We ran r²SCAN+rVV10 with HSE06 band edges on F-43m BN(110) on Fd-3m C(110), fit 2 (remark: this method missed its lab check) and found that its conduction offset (film less substrate) is -1.08 eV.